We ran r²SCAN+rVV10 with HSE06 band edges on Ba on K's site in K3BAs2 (C2/c) (site 8f at 0.2 0.45 0.98, in the growth that favours it most) (remark: further charges may be stable) and found that its formation energy with Fermi level at valence band top (charge +1) is 0.51 eV. We ran r²SCAN with HSE06 band edges on antisite gallium on the yttrium sublattice in Y3GaS6 (Cmc21, orthorhombic) (8b (0.18 0.4 0.09), allowed μ_i giving the lowest defect E_form) and found that its formation energy with Fermi level at valence band top (charge +2) is -1.08 eV, its formation energy with Fermi level at valence band top (charge 0) is 1.16 eV, its formation energy with Fermi level at valence band top (charge -1) is 3.43 eV and its formation energy with Fermi level at valence band top (charge -2) is 5.77 eV. When a fluorine dopant on an oxygen site in V2O5 (Cc, monoclinic) (4a site at x = 0.39, y = 0.24, z = 0.61, growth conditions giving the lowest defect formation energy) is calculated with r²SCAN with HSE06 band edges (remark: further charges may be stable), the formation energy with Fermi level at valence band top (charge +1) is -2.08 eV. When interstitial Ga in Ga3AlSb4 (P-43m) (in the growth that favours it most) is calculated with r²SCAN+rVV10 with HSE06 band edges (remark: further charges may be stable), the formation energy with Fermi level at valence band top (charge +2) is 2.07 eV, the formation energy with Fermi level at valence band top (charge +1) is 1.50 eV and the formation energy with Fermi level at valence band top (charge 0) is 2.56 eV. We ran r²SCAN with HSE06 band edges on antisite lead on the zirconium sublattice in Pb5ZrTi4O15 (Cmm2, orthorhombic) (growth conditions most conducive to defect formation) and found that its formation energy with Fermi level at valence band top (charge -1) is 2.95 eV and its formation energy with Fermi level at valence band top (charge -2) is 4.59 eV. We ran r²SCAN+rVV10 with HSE06 band edges on a nitrogen dopant on an oxygen site in SrSeO3 (P21/c, monoclinic) (Wyckoff 4e, fractional coordinates (0.35, -0.06, 0.77), defect formation energy minimized over allowed chemical potentials) (remark: further charges may be stable) and found that its formation energy with Fermi level at valence band top (charge +3) is 1.24 eV, its formation energy with Fermi level at valence band top (charge +2) is 1.87 eV, its formation energy with Fermi level at valence band top (charge +1) is 2.84 eV, its formation energy with Fermi level at valence band top (charge 0) is 3.81 eV and its formation energy with Fermi level at valence band top (charge -1) is 5.85 eV. We ran r²SCAN with HSE06 band edges on a nitrogen dopant on an oxygen site in Cu2InGaO4 (P-3m1, trigonal) (2d site at (1/3, 2/3, 0.42), at the chemical potential limit minimizing the defect formation energy) (remark: further charges may be stable) and found that its formation energy with Fermi level at valence band top (charge 0) is 3.51 eV and its formation energy with Fermi level at valence band top (charge -1) is 4.13 eV. When Al on Si's site in BaZn2Si2O7 (Cmcm) (in the growth that favours it most) is calculated with r²SCAN with HSE06 band edges (remark: further charges may be stable), the formation energy with Fermi level at valence band top (charge +1) is 2.31 eV, the formation energy with Fermi level at valence band top (charge 0) is 2.04 eV and the formation energy with Fermi level at valence band top (charge -1) is 3.78 eV. When an arsenic dopant on a chromium site in CaCrO4 (I41/amd, tetragonal) (growth conditions most conducive to defect formation) is calculated with r²SCAN with HSE06 band edges (remark: further charges may be stable), the formation energy with Fermi level at valence band top (charge 0) is 1.50 eV and the formation energy with Fermi level at valence band top (charge -1) is 3.39 eV. We ran r²SCAN+rVV10 with HSE06 band edges on Mg on Cu's site in sulvanite-type Cu3VTe4 (P-43m) (in the growth that favours it most) (remark: further charges may be stable) and found that its formation energy with Fermi level at valence band top (charge +1) is 0.77 eV and its formation energy with Fermi level at valence band top (charge 0) is 1.20 eV. When F on O's site in Bi6MgO8(SO4)2 (C2) (site 2b at 0 0.28 0.5, in the growth that favours it most) is calculated with r²SCAN with HSE06 band edges, the formation energy with Fermi level at valence band top (charge +1) is -2.03 eV, the formation energy with Fermi level at valence band top (charge 0) is 1.62 eV, the formation energy with Fermi level at valence band top (charge -1) is 5.29 eV, the formation energy with Fermi level at valence band top (charge -2) is 9.63 eV and the formation energy with Fermi level at valence band top (charge -3) is 13.93 eV. We ran r²SCAN with HSE06 band edges on a boron dopant on a germanium site in Ge7Si25 (P1, triclinic) (1a site at x = 0.87, y = 0.37, z = 0.75, growth conditions giving the lowest defect formation energy) and found that its formation energy with Fermi level at valence band top (charge 0) is 1.13 eV and its formation energy with Fermi level at valence band top (charge -1) is 1.16 eV. When a beryllium dopant on an indium site in ZnInGaO4 (R3m, rhombohedral) (growth conditions most conducive to defect formation) is calculated with r²SCAN with HSE06 band edges (remark: further charges may be stable), the formation energy with Fermi level at valence band top (charge +3) is 1.74 eV, the formation energy with Fermi level at valence band top (charge +2) is 1.93 eV, the formation energy with Fermi level at valence band top (charge +1) is 2.81 eV, the formation energy with Fermi level at valence band top (charge 0) is 3.62 eV and the formation energy with Fermi level at valence band top (charge -1) is 4.60 eV. When Cl on O's site in YBiO4 (P2/c) (site 4g at 0.24 0.06 0.57, in equilibrium with the phases into which the crystal would decompose) is calculated with r²SCAN with HSE06 band edges, the formation energy with Fermi level at valence band top (charge +1) is 1.31 eV, the formation energy with Fermi level at valence band top (charge 0) is 3.46 eV and the formation energy with Fermi level at valence band top (charge -1) is 5.78 eV. When antisite indium on the yttrium sublattice in Y3InO6 (R-3, rhombohedral) (growth conditions most conducive to defect formation) is calculated with r²SCAN with HSE06 band edges (remark: further charges may be stable), the formation energy with Fermi level at valence band top (charge 0) is 0.39 eV. We ran r²SCAN+rVV10 with HSE06 band edges on a native selenium interstitial in WSeS (P-6m2, hexagonal) (growth conditions most conducive to defect formation) and found that its formation energy with Fermi level at valence band top (charge +1) is 3.84 eV, its formation energy with Fermi level at valence band top (charge 0) is 3.97 eV, its formation energy with Fermi level at valence band top (charge -1) is 5.57 eV and its formation energy with Fermi level at valence band top (charge -2) is 6.76 eV. When a gallium dopant on a tin site in Ba3Sn2 (P43212, tetragonal) (growth conditions most conducive to defect formation) is calculated with r²SCAN with HSE06 band edges, the formation energy with Fermi level at valence band top (charge +1) is 0.44 eV, the formation energy with Fermi level at valence band top (charge 0) is 0.72 eV and the formation energy with Fermi level at valence band top (charge -1) is 1.17 eV. When Ga on Al's site in TiFeIrAl (F-43m) (in the growth that favours it most) is calculated with r²SCAN with HSE06 band edges, the formation energy with Fermi level at valence band top (charge 0) is 0.14 eV. We ran r²SCAN+rVV10 with HSE06 band edges on Ga vacancy in GaAl2Sb3 (Cc) (in the growth that favours it most) (remark: further charges may be stable) and found that its formation energy with Fermi level at valence band top (charge +1) is 2.31 eV, its formation energy with Fermi level at valence band top (charge -1) is 2.88 eV, its formation energy with Fermi level at valence band top (charge -2) is 3.40 eV and its formation energy with Fermi level at valence band top (charge -3) is 4.18 eV. When an aluminum vacancy in CuAu-ordered In0.5Al0.5As (P-4m2, tetragonal) (growth conditions most conducive to defect formation) is calculated with r²SCAN+rVV10 with HSE06 band edges (remark: further charges may be stable), the formation energy with Fermi level at valence band top (charge +3) is 2.04 eV, the formation energy with Fermi level at valence band top (charge +1) is 1.94 eV, the formation energy with Fermi level at valence band top (charge 0) is 2.88 eV, the formation energy with Fermi level at valence band top (charge -2) is 4.12 eV and the formation energy with Fermi level at valence band top (charge -3) is 5.15 eV. We ran r²SCAN with HSE06 band edges on molybdenum on a lattice site in Ge (growth conditions most conducive to defect formation) (remark: further charges may be stable) and found that its formation energy with Fermi level at valence band top (charge 0) is 3.00 eV, its formation energy with Fermi level at valence band top (charge -1) is 3.66 eV, its formation energy with Fermi level at valence band top (charge -2) is 4.52 eV and its formation energy with Fermi level at valence band top (charge -3) is 5.97 eV. When a vanadium dopant on a titanium site in monoclinic Bi4Ti3O12 (2a site at x = 0.58, y = 0.25, z = 0.36, growth conditions giving the lowest defect formation energy) is calculated with r²SCAN with HSE06 band edges, the formation energy with Fermi level at valence band top (charge +1) is -1.83 eV, the formation energy with Fermi level at valence band top (charge -1) is 3.27 eV and the formation energy with Fermi level at valence band top (charge -2) is 6.55 eV. We ran r²SCAN+rVV10 with HSE06 band edges on a lanthanum dopant on a barium site in LiBaAs (P-6m2, hexagonal) (growth conditions most conducive to defect formation) and found that its formation energy with Fermi level at valence band top (charge +1) is -0.59 eV, its formation energy with Fermi level at valence band top (charge -1) is 1.81 eV and its formation energy with Fermi level at valence band top (charge -2) is 3.35 eV. When a lithium dopant on a magnesium site in SrMgSi (Pnma, orthorhombic) (growth conditions most conducive to defect formation) is calculated with r²SCAN with HSE06 band edges, the formation energy with Fermi level at valence band top (charge 0) is 0.13 eV and the formation energy with Fermi level at valence band top (charge -1) is 0.14 eV. We ran r²SCAN with HSE06 band edges on interstitial H in Na2Sb4O7 (C2/c) (in the growth that favours it most) (remark: further charges may be stable) and found that its formation energy with Fermi level at valence band top (charge +1) is -0.97 eV and its formation energy with Fermi level at valence band top (charge -1) is 4.30 eV. When antisite osmium on the magnesium sublattice in LiMg4Os2H13 (P63/mmc, hexagonal) (4e site (0, 0, 0.15), in equilibrium with the decomposition products of the host) is calculated with r²SCAN with HSE06 band edges (remark: further charges may be stable), the formation energy with Fermi level at valence band top (charge +4) is -1.33 eV, the formation energy with Fermi level at valence band top (charge +3) is -0.27 eV, the formation energy with Fermi level at valence band top (charge +2) is 1.30 eV, the formation energy with Fermi level at valence band top (charge +1) is 3.03 eV, the formation energy with Fermi level at valence band top (charge 0) is 5.06 eV and the formation energy with Fermi level at valence band top (charge -1) is 7.98 eV. When S vacancy in Ga2S3 (Imm2) (site 2a at 0 0 0.24, in the growth that favours it most) is calculated with r²SCAN with HSE06 band edges, the formation energy with Fermi level at valence band top (charge +2) is 0.48 eV, the formation energy with Fermi level at valence band top (charge 0) is 0.62 eV, the formation energy with Fermi level at valence band top (charge -1) is 2.67 eV and the formation energy with Fermi level at valence band top (charge -2) is 4.81 eV. When a magnesium vacancy in Mg2CdZnS4 (I-42m, tetragonal) (growth conditions most conducive to defect formation) is calculated with r²SCAN with HSE06 band edges, the formation energy with Fermi level at valence band top (charge +4) is 0.69 eV, the formation energy with Fermi level at valence band top (charge +3) is 0.70 eV, the formation energy with Fermi level at valence band top (charge +2) is 0.77 eV, the formation energy with Fermi level at valence band top (charge +1) is 1.96 eV, the formation energy with Fermi level at valence band top (charge 0) is 2.67 eV and the formation energy with Fermi level at valence band top (charge -1) is 3.74 eV. We ran r²SCAN with HSE06 band edges on a fluorine vacancy in AgZnAlF6 (P-31c, trigonal) (growth conditions most conducive to defect formation) and found that its formation energy with Fermi level at valence band top (charge +1) is 0.09 eV, its formation energy with Fermi level at valence band top (charge 0) is 3.25 eV and its formation energy with Fermi level at valence band top (charge -1) is 6.20 eV. When Te on Zn's site in Cd2ZnTe3 (Cc) (in the growth that favours it most) is calculated with r²SCAN+rVV10 with HSE06 band edges, the formation energy with Fermi level at valence band top (charge +2) is 1.05 eV, the formation energy with Fermi level at valence band top (charge +1) is 1.17 eV, the formation energy with Fermi level at valence band top (charge 0) is 1.73 eV, the formation energy with Fermi level at valence band top (charge -1) is 3.04 eV and the formation energy with Fermi level at valence band top (charge -2) is 4.42 eV. We ran r²SCAN+rVV10 with HSE06 band edges on Al on Mg's site in chalcopyrite MgSnAs2 (I-42d) (in the growth that favours it most) and found that its formation energy with Fermi level at valence band top (charge +1) is -0.54 eV and its formation energy with Fermi level at valence band top (charge 0) is 0.75 eV. When a gallium vacancy in RuGa3 (P42/mnm, tetragonal) (4c site (0, 0.5, 0), most favorable growth conditions for this defect) is calculated with r²SCAN with HSE06 band edges, the formation energy with Fermi level at valence band top (charge -3) is 3.87 eV.